rubidium zirconium phosphate (RbZr$_2$(PO$_4$)$_3$) (R-3c), evaluated at temperature T = 300 K by r²SCAN -> frequency below which heat is carried in 100 nm grains (50%) 116 cm-1
CPTi$_2$ (P6$_3$/mmc) by r²SCAN -> field gradient Vzz (Ti) -0.85 ×10²¹ V/m², field gradient's asymmetry (Ti) 0.00, quadrupole coupling size (Ti) 5.05 MHz, highest NQR line (Ti) 1.08 MHz, field gradient Vzz (C) 0.26 ×10²¹ V/m², field gradient's asymmetry (C) 0.00
B$_3$Ba$_5$FO$_9$ (Pnma), evaluated at temperature T = 300 K by r²SCAN -> lattice thermal conductivity 0.90 W/(m K), isotopically pure lattice thermal conductivity 0.93 W/(m K), lattice thermal conductivity in 100 nm grains 0.81 W/(m K), lattice thermal diffusivity 0.48 mm²/s, isochoric heat capacity 1.88 MJ/(m³ K), heat capacity weighted anharmonic linewidth percent of frequency 4.6
C$_{26}$H$_{24}$Br$_2$CuN$_4$O$_8$ (P-1) by r2SCAN+rVV10 -> site moments (Cu) 0.67 μB
glassy In$_{0.66}$Sn$_{0.23}$Zr$_{0.11}$O$_{1.67}$ by r2SCAN+rVV10 (remark: a learned potential made the glass) -> Cahill-Pohl minimum thermal conductivity at 300 K 0.92 W/(m K), Cahill-Pohl minimum thermal conductivity at high temperature 1.0 W/(m K), longitudinal speed of sound 5.04 km/s, transverse speed of sound 2.57 km/s
chalcopyrite copper indium telluride, missing copper atom (VCu) by r2SCAN+rVV10 with HSE06 band edges -> transition level above valence band (0/-1) 0.04 eV, transition level below conduction band (0/-1) 0.98 eV
Al$_3$Fe$_5$HfMo (C2/m), double counting: fixed, bands: pbesol, kelvin: 600 by PBEsol+DMFT at 600 K with a fixed double counting -> magnetic ions' share of the states at the poorer edge of the gap by DMFT, taken as 0 if there is no gap or a wide band sets it 0.00 %
Au$_6$CaZn$_3$ (P1) by r²SCAN -> resistivity times mean free path along worst axis 17.2 ×10⁻¹⁶ Ω m²
AlFe$_8$ (I4/mmm) by r²SCAN -> theoretical band gap 0.0 eV
InS$_2$Sc$_4$ (Cmcm) by r²SCAN -> field gradient Vzz (In) 7.75 ×10²¹ V/m², field gradient's asymmetry (In) 0.07, quadrupole coupling size (In) 145 MHz, highest NQR line (In) 24.1 MHz, field gradient Vzz (S) -0.94 ×10²¹ V/m², field gradient's asymmetry (S) 0.75
Ca5VO6 (C2/m), +1% uniaxial strain along [010] by r²SCAN (remark: not the ground state) -> lowest optical phonon at the zone centre (negative if imaginary) 187.3 cm⁻¹
As$_4$Ca$_3$Cu$_2$Mn$_2$ (P-3m1) by r²SCAN -> largest spin moment within a sphere 4.02 μB
AuGa$_8$Y$_2$ (P4/mmm) by r²SCAN (remark: metallic, and in good metals electrons carry most of the heat) -> bulk over shear modulus 2.38, longitudinal sound speed 4.05 km/s, transverse sound speed 2.10 km/s, mean sound speed 2.35 km/s, Debye temperature 262 K, minimum lattice thermal conductivity 0.64 W/(m K)
lutetium pyrogermanate (Lu$_2$Ge$_2$O$_7$) (P-1), missing germanium atom (VGe), 2i, frac. coords. 0.3 0.33 0.73, growth conditions minimizing the defect's E$_{form}$ by r2SCAN with HSE06 band edges (remark: further charges may be stable) -> formation energy with Fermi level at valence band top (charge +4) 1.87 eV, formation energy with Fermi level at valence band top (charge +3) 1.36 eV, formation energy with Fermi level at valence band top (charge +2) 2.42 eV, formation energy with Fermi level at valence band top (charge +1) 3.98 eV, formation energy with Fermi level at valence band top (charge 0) 5.78 eV, formation energy with Fermi level at valence band top (charge -1) 8.35 eV
B$_2$Ge$_3$P$_2$Si (C2) by PBEsol -> volume 16 Å³ per atom
SrCd2As2 (P-3m1), +1.6% uniaxial strain along [0001], other dimensions held by TPSS -> energy relative to the unstrained cell 1.555 meV/atom, uniaxial stress, positive in tension 1.209 GPa